Simulation summary

TcAgF6 (R-3) was studied in DFT-LDA, where its electronic density of states near the Fermi level (within about 0.2 eV) equals 1.657 states/eV per atom.
A15 Mo3Si (Pm-3n) (-1.5% biaxial strain in the (001) plane) was studied in DFT-LDA (remark: doubtful), where its electronic density of states near the Fermi level (within about 0.2 eV) equals 0.493 states/eV per atom.
Within r²SCAN, AlCdPt2In2 (P-4m2) (cell parameters taken from MgCdPt2In2) is found to have an electronic density of states near the Fermi level (within about 0.2 eV) of 0.364 states/eV per atom.
Within GGA-PBEsol, Fe4Co4PtNi (Amm2) (under uniaxial strain of -4.5% in the [001] direction, other dimensions fixed) is found to have an electronic density of states near the Fermi level (within about 0.2 eV) of 1.223 states/eV per atom, a spin polarisation near the Fermi level of -17.35 %, a largest atomic spin magnetic moment of 2.499 μB, an energy difference ΔE with respect to the unstrained lattice of 19.79 meV atom⁻¹ and a uniaxial tensile stress (negative in compression) of -12.34 GPa.
CoPdNi2N (P4/mmm) was studied in HSE, where its electronic density of states near the Fermi level (within about 0.2 eV) equals 0.107 states/eV per atom, its spin polarisation near the Fermi level equals -44.45 % and its largest atomic spin magnetic moment equals 2.435 μB.
Ba2Pd6GaAs (R-3m) (-1.5% uniaxial strain parallel to [0001]) was studied in GGA-PBEsol (remark: doubtful: the average over energy may be far from the value at the Fermi level itself, and can even change the other way), where its electronic density of states near the Fermi level (within about 0.2 eV) equals 0.312 states/eV per atom.
Within r²SCAN+rVV10, the (100) Y2Zn2Al surface (P4/mbm) (t_film = 10.4 Å) is found to have an electronic density of states near the Fermi level (within about 0.2 eV) of 0.895 states/eV per atom.
IrNi (Pm-3m) (cell parameters taken from IrAl) was studied in r²SCAN, where its electronic density of states near the Fermi level (within about 0.2 eV) equals 1.246 states/eV per atom, its average Fermi velocity equals 3.901 10⁵ m/s and its largest atomic spin magnetic moment equals 0.000 μB.
HfPd5Zn (P4/mmm) was studied in HSE, where its electronic density of states near the Fermi level (within about 0.2 eV) equals 0.282 states/eV per atom, its Hill shear modulus equals 55.67 GPa, its Young's modulus E in the Hill approximation equals 148.2 GPa, its second-order elastic constant C11 equals 219.4 GPa, its second-order elastic constant C12 equals 100.9 GPa and its second-order elastic constant C13 equals 126.8 GPa.
TaWMoS6 (Cm) (+1% equibiaxial strain in (001)) was studied in DFT-LDA, where its electronic density of states near the Fermi level (within about 0.2 eV) equals 0.306 states/eV per atom.
Within optPBE-vdW, MgZn4Al2 (C2/m) (remark: doubtful) is found to have an electronic density of states near the Fermi level (within about 0.2 eV) of 0.315 states/eV per atom.
Zr2Ge (I4/mcm) was studied in HISS+SOC, where its electronic density of states near the Fermi level (within about 0.2 eV) equals 0.386 states/eV per atom, its Hill shear modulus equals 105.0 GPa, its Young's modulus E in the Hill approximation equals 250.6 GPa, its second-order elastic constant C11 equals 267.0 GPa, its second-order elastic constant C12 equals 70.80 GPa and its second-order elastic constant C13 equals 70.26 GPa.
NaPdTl2F6 (I4/mmm) was studied in SOGGA, where its electronic density of states near the Fermi level (within about 0.2 eV) equals 0.493 states/eV per atom.
Ba2NiAg3Si2 (P3m1) (external pressure of 2 GPa) was studied in GGA-PBEsol, where its electronic density of states near the Fermi level (within about 0.2 eV) equals 0.437 states/eV per atom.
Co2SiGe (Cm) (+0.8% uniaxial strain parallel to [001]) was studied in r²SCAN, where its electronic density of states near the Fermi level (within about 0.2 eV) equals 0.509 states/eV per atom, its energy difference ΔE with respect to the unstrained lattice equals 0.690 meV atom⁻¹ and its uniaxial tensile stress (negative in compression) equals 2.373 GPa.
Within r²SCAN, Fe7Al2 (P-3m1) (external pressure of 2.5 GPa) is found to have an electronic density of states near the Fermi level (within about 0.2 eV) of 0.511 states/eV per atom, a spin polarisation near the Fermi level of -29.12 % and a largest atomic spin magnetic moment of 2.524 μB.
TaTi4CN4 (P3m1) was studied in AM05 (remark: doubtful: the run may have ended in a false, metastable or unconverged electronic or spin state), where its electronic density of states near the Fermi level (within about 0.2 eV) equals 0.837 states/eV per atom, its spin polarisation near the Fermi level equals 5.41 % and its largest atomic spin magnetic moment equals 0.126 μB.
TiFe2Sn (Fm-3m) (cell parameters taken from TiRu2Sn) was studied in v2-sregTM (remark: doubtful), where its electronic density of states near the Fermi level (within about 0.2 eV) equals 1.266 states/eV per atom, its average Fermi velocity equals 1.910 10⁵ m/s, its spin polarisation near the Fermi level equals -53.92 % and its largest atomic spin magnetic moment equals 2.027 μB.
Within PBEsol+D3(BJ), Au8Al (I4/mmm) (remark: doubtful) is found to have an electronic density of states near the Fermi level (within about 0.2 eV) of 0.335 states/eV per atom.
Within r²SCAN, the (001) Ta5Ru6Cu surface (Immm) (t_film = 6.6 Å) is found to have an electronic density of states near the Fermi level (within about 0.2 eV) of 0.867 states/eV per atom.
Ba2IrO4 (I4/mmm) was studied in GGA-PBEsol, where its electronic density of states near the Fermi level (within about 0.2 eV) equals 0.511 states/eV per atom.
Within WC, Pd4CuIn (C2/m) is found to have an electronic density of states near the Fermi level (within about 0.2 eV) of 0.455 states/eV per atom.
The (11-20) surface of BaCu2In (R-3m) (9.0 Å film) was studied in GGA-PBEsol, where its electronic density of states near the Fermi level (within about 0.2 eV) equals 0.693 states/eV per atom.
Within DFT-LDA, ZrWS3Se (Pm) is found to have an electronic density of states near the Fermi level (within about 0.2 eV) of 0.558 states/eV per atom.
Within HISS, YMgAl (Imma) is found to have an electronic density of states near the Fermi level (within about 0.2 eV) of 0.506 states/eV per atom.
Within r²SCAN, MoPt3Cu2 (P4/mmm) is found to have an electronic density of states near the Fermi level (within about 0.2 eV) of 0.561 states/eV per atom.
Within DFT-LDA, Pd2Ge (P4/nmm) is found to have an electronic density of states near the Fermi level (within about 0.2 eV) of 0.175 states/eV per atom and an energy difference ΔE with respect to the P-62m phase of 59.55 meV atom⁻¹.
Pt2Pd5 (C2/m) (+1% equibiaxial strain in (001)) was studied in GGA-PBEsol, where its electronic density of states near the Fermi level (within about 0.2 eV) equals 1.961 states/eV per atom, its energy difference ΔE with respect to the unstrained lattice equals 2.117 meV atom⁻¹ and its direction-averaged in-plane stress σip (positive for tension) equals 2.321 GPa.
Within DFT-LDA, Pt3Ni5 (I-4m2) is found to have an electronic density of states near the Fermi level (within about 0.2 eV) of 1.741 states/eV per atom, a spin polarisation near the Fermi level of -47.04 % and a largest atomic spin magnetic moment of 0.678 μB.
V5Mo (P-3m1) (+2.4% equibiaxial strain in (0001)) was studied in HSE, where its electronic density of states near the Fermi level (within about 0.2 eV) equals 0.956 states/eV per atom and its direction-averaged in-plane stress σip (positive for tension) equals 5.285 GPa.
AgCu8 (R-3) was studied in DFT-LDA, where its electronic density of states near the Fermi level (within about 0.2 eV) equals 0.291 states/eV per atom.
Mg4RhPd2Au (R-3m) (-1% uniaxial strain along [0001]) was studied in HSE, where its electronic density of states near the Fermi level (within about 0.2 eV) equals 0.370 states/eV per atom, its energy difference ΔE with respect to the unstrained lattice equals 0.927 meV atom⁻¹ and its uniaxial tensile stress (negative in compression) equals -1.711 GPa.